DFT results

Crystal; Functional; Remark; n-type Schottky barrier [eV]; p-type Schottky barrier [eV]
tetragonal CoPt(001) deposited on monoclinic Ga2O3(100); r2SCAN+rVV10 with HSE06 band edges; this method failed a lab check: a barrier's change between two metals on one substrate; 0.249; 3.92
fcc Pt(110) deposited on α-SrTa2O6(100); r2SCAN+rVV10 with HSE06 band edges; this method failed a lab check: a barrier's change between two metals on one substrate; 1.55; 3.26